When Ba₂AgS₂I₂ (I4/mmm, tetragonal) is calculated with r²SCAN+rVV10, the DOS(EF) is 0.11 per eV per atom. We ran DFT (r2SCAN) on Y2In3 (Cmce) and found that its DOS(EF) is 0.71 per eV per atom. We ran DFT (r2SCAN) on CrPt₆In (P4/mmm, tetragonal) and found that its magnetic moment at the Cr site is 3.02 Bohr magnetons. When the (100) facet of Sc₂Ni₂In (P4/mbm, tetragonal) (7.1 Å film) is calculated with DFT (LDA) (remark: doubtful: it includes the strain energy of another functional's geometry), the surface energy σ is 1.78 J m⁻².